Simulation summary

Calculations on FeIBrF [#115] with r2SCAN+rVV10 yield a total magnetic moment per formula unit of 0.00 μB.
With r²SCAN, we obtain for PoTe3O12 [#148] a net magnetic moment of 0.00 μB per formula unit.
With r²SCAN, we obtain for LiSrAgSiS4 [I-4] a magnetic moment per formula unit of 0.00 μB.
With r²SCAN, we obtain for SrPbTc2O6 [R32] a magnetic moment of 0.00 μB per formula unit.
With r²SCAN, we obtain for Ca2Pd2Ga [#15] a magnetic moment of 0.00 μB/formula unit.
With rev-vdW-DF2, we obtain for Ti5Cu3Ga2 [#156] a total magnetic moment of 0.37 μB per formula unit.
With r²SCAN, we obtain for DyCu2Ga2 [I4/mmm] (remark: 4f moments left out) a net magnetic moment of 0.00 μB per formula unit.
With r²SCAN, we obtain for Cu2ZnSiSe2S2 [#5] a magnetic moment per formula unit of 0.00 μB.
With r²SCAN, we obtain for Mg3Al4Mo(HPO4)4(PO4)4·8H2O [#1] a magnetic moment of 4.00 μB per formula unit.
Calculations on RhAsTe [#31] with r2SCAN+rVV10 yield a total magnetic moment of 0.00 μB per formula unit.
With r²SCAN, we obtain for Ti2B5 [#166] a magnetic moment of 0.00 μB/formula unit.
With r²SCAN, we obtain for MnCo2Pt5 [Cmmm] (remark: another spin order may be lower) a magnetic moment of 8.82 μB/formula unit.
Calculations on Na3VO4 [#31] with GGA-PBE yield a net moment of 0.00 μB/formula unit.
With r²SCAN, we obtain for Mg2Rh3P [P4132] a net moment of 0.00 μB/formula unit.
With r²SCAN, we obtain for Ca2HfMnBi4 [#115] (remark: another spin order may be lower) a magnetic moment of 2.89 μB/formula unit.
With r2SCAN+U, we obtain for K5V10O4F17 [#65] a total spin moment per formula unit of 0.00 μB.
With SCAN, we obtain for Fe2CoPt [#47] (remark: another spin order may be lower) a magnetic moment per formula unit of 8.05 μB.
Calculations on Pd2Co3 [I4/mmm] with GGA-PBE yield a magnetic moment of 5.96 μB/formula unit.
With HSE, we obtain for AlPO4 [#4] a magnetic moment of 0.00 μB per formula unit.
With r²SCAN, we obtain for AgGaSi3H2Br2Cl [#12] a total magnetic moment per formula unit of 0.00 Bohr magnetons.
Calculations on Th2Tl [#140] with GGA-PBEsol yield a total magnetic moment per formula unit of 0.00 Bohr magnetons.
Calculations on MnP-type RuP with r2SCAN+rVV10 yield a total magnetic moment of 0.00 μB/formula unit.
With HSE, we obtain for ErCu3S3 [#148] (remark: 4f moments left out) a total magnetic moment of 0.00 μB per formula unit.
Calculations on Mg12Zn11SiSe24 [#6] with HSEsol yield a total magnetic moment per formula unit of 0.00 μB.
Calculations on L10 NiFe [#123] with GGA-PBE yield a magnetic moment of 3.28 μB/formula unit.
Calculations on Nb3CrAl2Ge2 [#156] with HSE (remark: not the ground state) yield a total spin moment of 4.21 μB per formula unit.
With r2SCAN+rVV10, we obtain for Pt4NiAl4Co [#38] (remark: another spin order may be lower) a magnetic moment of 1.75 μB per formula unit.
With r2SCAN+U, we obtain for RbTl2UI6 [#146] a net magnetic moment of 3.0 μB/formula unit.
With r2SCAN+rVV10, we obtain for TaNiGe [Pnma] a total magnetic moment per formula unit of 0.00 μB.
Calculations on Ti2Rh3Sn2 [#160] with r²SCAN yield a magnetic moment of 1.00 μB/formula unit.
With AM05, we obtain for MnCoPdNi [#25] (remark: another spin order may be lower) a net magnetic moment of 6.11 μB per formula unit.
With HSE, we obtain for Be2SeS [#156] a total magnetic moment of 0.00 μB/formula unit.